We ran PBEsol on Cd2SeTe (P3m1) and found that its volume of the conventional unit cell is 124.3 Å³ and its number of formula units Z is 1.
When Cr3Si-type V3Pt is calculated with MS-PBEl, the unit cell volume is 109.1 Å³ and the number of atoms in the cell is 8.
We ran PBE on trigonal Pb3C2Ge (No. 156) and found that its cell volume V is 141.9 Å³ and its number of atoms in the cell is 6.
We ran PBEsol on rhombohedral TiGeO4 (No. 166) and found that its unit cell volume (hexagonal axes, 36 atoms) is 813.7 Å³ and its volume per atom is 22.60 Å³.
We ran r2SCAN+rVV10 on hexagonal Y3GaN2 (No. 194) and found that its volume of the unit cell (Z = 2) is 214.7 Å³.
When monoclinic GeSi5 (No. 10) is calculated with PET-OMAD-S (machine-learned potential), the volume of the conventional unit cell (12 atoms) is 245.0 Å³.
When monoclinic ScSb15O24 (No. 6) is calculated with r2SCAN, the cell volume V is 684.8 Å³ and the number of formula units Z is 1.
We ran rVV10 on trigonal AlGaAs2 (No. 164) and found that its unit-cell volume is 199.7 Å³ and its number of formula units Z is 2.
When tetragonal HfTiSi2As2 (No. 99) is calculated with r2SCAN, the volume of the unit cell (6 atoms) is 100.1 Å³.
We ran optB88-vdW on rhombohedral Sr4Te3 (No. 166) and found that its unit cell volume (hexagonal axes) is 853.5 Å³ and its number of formula units Z is 3.
When rhombohedral Nb2V3Al (No. 166) is calculated with PBEsol, the unit cell volume (hexagonal axes, 18 atoms) is 267.7 Å³ and the volume per atom is 14.87 Å³.
When Hf3Ta2Co2 (C2/m) is calculated with PBEsol, the volume of the unit cell (Z = 2) is 237.8 Å³.